DFT results

According to HSE, Ag₂RhCoTe₈ (C2/m, No. 12) has a unit-cell volume of 631.1 Å³ and a number of atoms in the cell of 24.